DFT results

1. Hf4TiC5 [I4/m]: PBEsol+DMFT electronic heat capacity coefficient γ 3.23 mJ/(mol K²)
2. wurtz-stannite Ag₂ZnSiS₄: r2SCAN meta-GGA isochoric heat capacity (50 K) 60.8 J/(mol K), isochoric heat capacity (100 K) 108.0 J/(mol K), isochoric heat capacity (200 K) 157.6 J/(mol K), isochoric heat capacity (298 K) 177.6 J/(mol K), isochoric heat capacity (600 K) 193.6 J/(mol K), isochoric heat capacity (1000 K) 197.6 J/(mol K)
3. ZrGeO₄ [I4₁/a]: DFT (PBEsol) lowest optical phonon at the zone centre (negative if imaginary) 160.3 cm⁻¹, mean linear thermal expansion coefficient at 300 K 4.436 10⁻⁶/K, mean Grüneisen parameter at 300 K 1.021, heat capacity at constant pressure at 300 K 108.90 J/(mol K), entropy at 298.15 K 96.48 J/(mol K)
4. YRh3 [R-3m]: r2SCAN meta-GGA energy above hull 6 meV/atom, cohesive energy 5.70 eV/atom, states at Fermi level 0.91 per eV per atom, unenhanced Sommerfeld coefficient 8.56 mJ/(mol K²), density 9.65 g/cm³
5. Al₂O₃ [R-3]: r2SCAN meta-GGA entropy at 298.15 K 51.35 J/(mol K) [experimental value: Al2O3 (corundum, R-3c): standard entropy 12.17 cal/(mol K) (298 K)]
6. Sc₄RuAl₃ [P4/mmm]: r2SCAN meta-GGA energy above hull 2 meV/atom, cohesive energy 4.71 eV/atom, states at Fermi level 0.33 per eV per atom, unenhanced Sommerfeld coefficient 6.24 mJ/(mol K²), density 4.06 g/cm³
7. Zr₃VS₃Se₅ [P3m1]: PBEsol+DMFT electronic heat capacity coefficient γ 13.75 mJ/(mol K²)
8. PrBi [Fm-3m]: r2SCAN+rVV10 (remark: 4f levels left out) energy above hull 0.0 meV/atom, states at Fermi level 0.12 per eV per atom, unenhanced Sommerfeld coefficient 0.56 mJ/(mol K²), density 8.38 g/cm³, formation energy with spin-orbit coupling -1.204 eV/atom [experimental value: formation enthalpy -47.8 kcal/mol (NaCl type)]
9. CuTeSe4 [P2/c]: r2SCAN+rVV10 energy above hull 120 meV/atom, cohesive energy 2.87 eV/atom, states at Fermi level 0.45 per eV per atom, unenhanced Sommerfeld coefficient 6.36 mJ/(mol K²), density 5.54 g/cm³, formation energy with spin-orbit coupling 0.038 eV/atom
10. RuIr₃ [Pmmm]: PET-OMAD-S (machine-learned potential) lowest optical phonon at the zone centre (negative if imaginary) 135.2 cm⁻¹, mean linear thermal expansion coefficient at 300 K 6.449 10⁻⁶/K, mean Grüneisen parameter at 300 K 2.532, heat capacity at constant pressure at 300 K 96.36 J/(mol K), entropy at 298.15 K 131.48 J/(mol K)
11. La2PtCuAs2O2 [P-4m2]: r2SCAN meta-GGA energy above hull 25 meV/atom, cohesive energy 5.60 eV/atom, states at Fermi level 0.33 per eV per atom, unenhanced Sommerfeld coefficient 6.32 mJ/(mol K²), density 8.11 g/cm³, formation energy with spin-orbit coupling -1.993 eV/atom
12. Na₃GaSn₃S₈ [R-3m]: r2SCAN meta-GGA energy above hull 87 meV/atom, cohesive energy 3.43 eV/atom, states at Fermi level 0.26 per eV per atom, unenhanced Sommerfeld coefficient 9.3 mJ/(mol K²), density 3.74 g/cm³, formation energy with spin-orbit coupling -0.792 eV/atom
13. MoPt₂Co [Cmcm]: PBEsol+DMFT electronic heat capacity coefficient γ 18.656 mJ/(mol K²)
14. YNi₂Ge₂ [I4/mmm]: r2SCAN meta-GGA isochoric heat capacity (50 K) 35.0 J/(mol K), isochoric heat capacity (100 K) 78.0 J/(mol K), isochoric heat capacity (200 K) 109.0 J/(mol K), isochoric heat capacity (298 K) 117.0 J/(mol K), isochoric heat capacity (600 K) 123.0 J/(mol K), isochoric heat capacity (1000 K) 124.0 J/(mol K)
15. olivine-type Na₂BeF₄: r2SCAN meta-GGA vibrational entropy (50 K) 9.8 J/(mol K), vibrational entropy (100 K) 39.9 J/(mol K), vibrational entropy (200 K) 103.6 J/(mol K), vibrational entropy (298 K) 154.7 J/(mol K), vibrational entropy (600 K) 261.1 J/(mol K), vibrational entropy (1000 K) 346.5 J/(mol K)
16. Ni3PdAg [C2/c]: PBEsol+DMFT electronic heat capacity coefficient γ 132.55 mJ/(mol K²)
17. NbSnTe2SSe [Pm]: PBEsol+DMFT electronic heat capacity coefficient γ 7.302 mJ/(mol K²)
18. Sc₃NiRu₂Ga₃ [P-62m]: r2SCAN meta-GGA energy above hull 55 meV/atom, cohesive energy 4.82 eV/atom, states at Fermi level 0.69 per eV per atom, unenhanced Sommerfeld coefficient 14.58 mJ/(mol K²), density 6.93 g/cm³
19. TiRh₃In₂ [P4/mmm]: r2SCAN meta-GGA energy above hull 22 meV/atom, cohesive energy 4.97 eV/atom, states at Fermi level 0.41 per eV per atom, unenhanced Sommerfeld coefficient 5.76 mJ/(mol K²), density 10.17 g/cm³
20. ordered Ba₀.₅Sr₀.₅Al₂ [Imm2]: r2SCAN meta-GGA energy above hull 12 meV/atom, cohesive energy 3.32 eV/atom, states at Fermi level 0.13 per eV per atom, unenhanced Sommerfeld coefficient 0.90 mJ/(mol K²), density 3.51 g/cm³
21. Y₃PdIn₃Si₂ [P-62m]: r2SCAN meta-GGA energy above hull 55 meV/atom, cohesive energy 4.41 eV/atom, states at Fermi level 0.42 per eV per atom, unenhanced Sommerfeld coefficient 8.91 mJ/(mol K²), density 6.58 g/cm³
22. Li₆Mg₃CrGe₂O₁₂ [P1]: a learned potential, harmonic, at constant volume, without any electrons' part, on a structure that the potential relaxed and DFT didn't harmonic heat capacity at 298 K by a learned potential 422 J/(mol K)
23. ordered NbS₁.₅Se₀.₅ [Pm]: PBEsol+DMFT electronic heat capacity coefficient γ 6.114 mJ/(mol K²)
24. VCr14Mn [Cmmm]: r2SCAN meta-GGA energy above hull 19 meV/atom, cohesive energy 3.55 eV/atom, states at Fermi level 0.17 per eV per atom, unenhanced Sommerfeld coefficient 6.6 mJ/(mol K²), density 6.64 g/cm³